Simulation summary

Q: What does DFT-r2SCAN give for ZrLaRbO4 in #113?
A: The compression modulus is 84 GPa.

Task: estimate the r2SCAN+rVV10 result for TcOI2 in #71.
Answer: geometric thickness of one layer (without vdW radii) 3.72 Å, bulk interlayer spacing 6.62 Å and distance of closest approach between atoms of different layers 4.01 Å

Task: estimate the DFT-r2SCAN result for NiW in #11.
Answer: 11 component of the elastic stiffness tensor in Voigt notation 525 GPa, 12 component of the elastic stiffness tensor in Voigt notation 173 GPa, 13 component of the elastic stiffness tensor in Voigt notation 183 GPa, 22 component of the elastic stiffness tensor in Voigt notation 456 GPa, 23 component of the elastic stiffness tensor in Voigt notation 217 GPa and 33 component of the elastic stiffness tensor in Voigt notation 420 GPa

Q: What does DFT-r2SCAN give for PdHf5Sb3 in #193?
A: The unscreened Drude plasma energy is 2.73 eV, the minimum unscreened plasma energy over polarizations is 2.01 eV, the lowest plasmon energy ħω_pl is 17.76 eV, the percentage of solar radiation absorbed by an opaque slab is 44 %, the fraction of daylight transmitted by a 10-nm-thick film is 23 % and the energy width ΔE of the hyperbolic window is 0.00 eV.

Task: estimate the DFT-PBEsol result for Hg3BeS4 in #215 (at 0.5 GPa).
Answer: cell volume per atom 22.0 A^3/atom

Q: What does r2SCAN + SOC give for BaAu2SiSe3S in P1 (remark: The undoped crystal's own electrons and holes change the coefficient by 10 μV/K or more up to 10¹⁸ per cm³ at 900 K, and the second set's often at heavier doping and lower temperature too. Those values hang on the gap, and on giving electrons and holes the same relaxation time. r2SCAN usually makes a gap too narrow. HSE06 gives these bands a gap of 1.41 eV)?
A: The thermoelectric power of the undoped crystal at 600 K with density-of-states scattering is -549 uV/K and the thermoelectric power of the undoped crystal at 900 K with density-of-states scattering is -370 uV/K.

Q: What does DFT-r2SCAN give for wurtzite-derived Mg2SbN3 in Cmc21?
A: The ρ is 4.36 g/cm³, the E_compound − E_competing phases is -8 meV atom⁻¹ and the atomization energy per atom is 3.91 eV atom⁻¹.

Q: What does DFT-r2SCAN give for V4Ra3O13 in #15?
A: The particle elongation (Gibbs–Wulff construction) is 1.08, the ECS flatness is 1.27, the fraction of the Wulff shape covered by the predominant {hkl} family is 32 %, the surface energy weighted by Wulff facet area fractions is 0.49 J/m², the 5 nm particle formation energy is -2.849 eV atom⁻¹ and the Wulff crystal sphericity is 0.901.

Task: estimate the DFT-r2SCAN result for Mn5Se8 in #164.
Answer: orbital-resolved DOS at EF for Mn 3d (eV⁻¹ per Mn atom) 0.23 and orbital-resolved DOS at EF for Se 4p (eV⁻¹ per Se atom) 0.37

Q: What does r2SCAN+rVV10 give for PrCeNa2Se4 in #10?
A: The Ce–Se nearest-neighbor distance is 2.98 Å, the Pr–Se nearest-neighbor distance is 2.98 Å and the Na–Se nearest-neighbor distance is 3.05 Å.

Q: What does r2SCAN+rVV10 shifted to the HSE06 gap give for C10H20Cl2N2O2Si2 in P21/c?
A: The RI at 589 nm (22° from the c axis) is 1.60, the nb(589 nm) is 1.70 and the refractive index at 589 nm for light polarized at 34° to a is 1.72.

Q: What does DFT-r2SCAN give for Ca3NTe in Pm-3m?
A: The real part of the dielectric function at 633 nm is 1.1 and the imaginary part of the dielectric function at 633 nm is 1.6.

Task: estimate the DFT-r2SCAN result for Pd2LuSi2 in #139.
Answer: unscreened Drude plasma energy 5.62 eV, minimum unscreened plasma energy over polarizations 4.78 eV, lowest plasmon energy ħω_pl 16.61 eV, −Re(ε)/Im(ε) at a wavelength of 633 nm 0.45, percentage of solar radiation absorbed by an opaque slab 39 % and fraction of daylight transmitted by a 10-nm-thick film 40 %

Task: estimate the r2SCAN shifted to the HSE06 gap + SOC result for UMgSrO5 in #15.
Answer: long-wavelength refractive index 1.87, optical permittivity ε_opt 3.50, optical constant n at 589 nm 1.91, long-wavelength birefringence 0.041, 589 nm birefringence 0.035 and νd 30

Q: What does DFT-r2SCAN give for PbSnPd5 in #123?
A: The cell volume per atom is 17.9 A^3/atom.

Task: estimate the DFT-HSE06 result for Zr2S2IBr in #25.
Answer: calculated band gap 0.00 eV